With PBEsol+DMFT, we obtain for 3R-niobium(IV) sulfide (NbS2) an electronic heat capacity coefficient of 7.380 mJ/(mol K²). When NbS2 (phase not stated) is measured, the Sommerfeld coefficient is 10.71 mJ/(mol K²).
With PBEsol+DMFT, we obtain for orthorhombic IrCo<sub>5</sub>Ag<sub>2</sub> [Amm2, orthorhombic] (ε_[001] = -1%, uniaxial) an electronic heat capacity coefficient of 239.20 mJ/(mol K²).